First-principles data

MgZnSnO4 (space group Imma)
functional: DFT (PBEsol)
conventional cell volume: 328.6 Å³
number of atoms in the cell: 28

orthorhombic PtSnSe (space group Pca21)
functional: PET-MAD-S 1.6 (machine-learned potential)
conventional cell volume: 252.9 Å³
number of atoms in the cell: 12

orthorhombic SrSnSeS (space group Pmm2)
functional: r²SCAN+rVV10
conventional cell volume (Z = 1): 112.2 Å³
volume per atom: 28.05 Å³

orthorhombic BaP2O3N2 (space group Pmn21)
functional: r2SCAN meta-GGA
conventional cell volume: 235.5 Å³
number of formula units Z: 2

tetragonal Pt6InSi (space group P4/mmm)
functional: r2SCAN meta-GGA
conventional cell volume (Z = 1): 122.9 Å³
volume per atom: 15.36 Å³

tetragonal Cu2TlSe2 (space group I4/mmm)
functional: revPBE
conventional cell volume (10 atoms): 233.4 Å³

tetragonal RaCuSF (space group P4/nmm)
functional: r2SCAN meta-GGA
conventional cell volume (8 atoms): 161.9 Å³

rhombohedral Zr2ZnAl3 (space group R-3m)
functional: HISS
conventional cell volume (hexagonal axes): 310.3 Å³
number of atoms in the cell: 18

tetragonal In2GaP2As (space group I-4m2)
functional: DFT (PBEsol)
conventional cell volume (Z = 2): 292.8 Å³

NaVSi2O6 pyroxene
functional: r²SCAN0
conventional cell volume: 420.8 Å³
number of formula units Z: 4
volume per atom: 10.52 Å³

TaNi5 (space group P-1)
functional: r2SCAN meta-GGA
conventional cell volume: 69.07 Å³
number of formula units Z: 1

monoclinic ordered Mg0.25Hg0.75S (space group Pm)
functional: DFT (PBEsol)
conventional cell volume: 197.9 Å³
number of atoms in the cell: 8

monoclinic CdIn4Sn4 (space group Cm)
functional: SevenNet-0 (machine-learned potential)
conventional cell volume (Z = 2): 496.0 Å³

hexagonal LuIrBe (space group P-6m2)
functional: r2SCAN meta-GGA
conventional cell volume: 50.07 Å³
number of atoms in the cell: 3

trigonal La3Y2LuO9 (space group P3m1)
functional: r2SCAN meta-GGA
conventional cell volume (15 atoms): 222.3 Å³

hexagonal La3MoAs5 (space group P63/m)
functional: r²SCAN+rVV10
conventional cell volume (Z = 2): 416.9 Å³
volume per atom: 23.16 Å³